## 2H-tungsten(IV) selenide, arsenic interstitial defect
r2SCAN+rVV10 with HSE06 band edges results
remark: further charges may be stable
unpaired electrons (charge +2): 1
unpaired electrons (charge 0): 1
unpaired electrons (charge -1): 0.00

## smithsonite (ZnCO3) (space group R-3c), Li on Zn's site
r2SCAN with HSE06 band edges results
remark: further charges may be stable
unpaired electrons (charge 0): 1
unpaired electrons (charge -1): 0.00

## Mg3 O4 Zn1 (space group Cm), lithium incorporated on the zinc sublattice
r2SCAN with HSE06 band edges results
remark: further charges may be stable
unpaired electrons (charge 0): 1
unpaired electrons (charge -1): 0.00

## Cu3 Ga1 In2 Se6 (space group C2), indium vacancy, Wyckoff position 2a (0, 0.5, 0)
r2SCAN with HSE06 band edges results
remark: further charges may be stable
unpaired electrons (charge +1): 0.00
unpaired electrons (charge -2): 1
unpaired electrons (charge -3): 0.00